Calculated properties

* cubic lanthanum titanium trioxide: DFT (PBE) unit cell volume (5 atoms) 61.87 Å³
* Cr2 Fe6 Mn3 Mo1 (space group #71): PET-OMat-S (machine-learned potential) unit cell volume 280.5 Å³, number of atoms in the cell 24
* TlMnCl₃ (thallium manganese trichloride) (space group #62): r2SCAN+U+rVV10 unit cell volume 493.6 Å³, number of atoms in the cell 20
* Ag2 Ge1 Mn1 Te4 (space group #121): DFT (r2SCAN) unit cell volume (16 atoms) 502.1 Å³
* Nb2O5 (space group Pmmn): rVV10 unit cell volume 201.8 Å³, number of formula units Z 2
* N3 Ta1 V2 (space group #155): hybrid DFT (HSE06) unit cell volume (hexagonal axes, 18 atoms) 165.1 Å³
* Ge2 Hf3 Ni2 Si2 (space group #8): DFT (PBEsol) unit cell volume 273.8 Å³, number of formula units Z 2, volume per atom 15.21 Å³
* Ni₂O₃ (nickelic oxide) (space group #167): DFT (r2SCAN) unit cell volume (hexagonal axes, 30 atoms) 267.3 Å³